Calculated properties

Calculations on Y2Zn2InAl (space group Cm) with DFT (r2SCAN) yield a mean Bader basin volume (Y) of 17.0 Å³, a mean Bader basin volume (Zn) of 23.5 Å³, a mean Bader basin volume (In) of 28.4 Å³ and a mean Bader basin volume (Al) of 20.2 Å³. With DFT (r2SCAN), we obtain for Mn6Fe7 (space group R3m) a shear modulus of 80 GPa and a Young's modulus of 194 GPa. Calculations on O replacing N in HfMoN (space group P4/nmm) (1/8 substitution) with DFT (r2SCAN) yield a density of states within about 0.4 eV of the Fermi level of 0.353 states/eV per atom. With DFT (r2SCAN), we obtain for Cu2FeInSe4 (space group I-42m) a mean on site force constant (Cu) of 66 N/m, a mean on site force constant (Fe) of 137 N/m, a mean on site force constant (In) of 126 N/m and a mean on site force constant (Se) of 130 N/m. Calculations on LaNiPdSbAs (space group P4/nmm) with DFT (r2SCAN) (remark: metallic, and in good metals electrons carry most of the heat) yield a bulk over shear modulus of 2.58, a longitudinal sound speed of 4.49 km/s, a transverse sound speed of 2.27 km/s, a mean sound speed of 2.54 km/s, a Debye temperature of 280 K and a minimum lattice thermal conductivity of 0.68 W/(m K). Calculations on a Cd-site vacancy in CuCdGaS3 (space group Cm) (growth conditions giving the lowest defect formation energy) with r2SCAN with HSE06 band edges (remark: further charges may be stable) yield a formation energy with Fermi level in mid gap of 0.46 eV. Calculations on Y6Ru5Cu (space group Cmmm) with DFT (r2SCAN) yield a plasma frequency of 4.52 eV, a rms Fermi velocity of 5.48 ×10⁵ m/s, a resistivity times mean free path of 14.3 ×10⁻¹⁶ Ω m², a lowest plasma frequency of 4.27 eV, a highest plasma frequency of 4.80 eV and a resistivity times mean free path along best axis of 12.8 ×10⁻¹⁶ Ω m². Calculations on the (01-1) surface plane of Ca4ZrTi3Si4O20 (space group P-1) (O-terminated, with O and Ca2Si2O2 beneath) with DFT (r2SCAN) yield an outer atoms move out from slab middle (O) of -0.38 Å. Calculations on Ag2MgSbSe4 (space group I-4) with r2SCAN+rVV10 yield a net magnetic moment of 0.1 μB/atom. Calculations on Cd2ZnSeSTe (space group C2) with MACE-MPA-0 (machine-learned potential) yield a volume of 29 Å³/atom. With hybrid DFT (HSE06), we obtain for ScAt3 (space group C2/m) a calculated layer band gap of 2.71 eV. Calculations on K4Au4Se3S (space group Pm) with r2SCAN+SOC yield a formation energy of -0.8 eV/atom.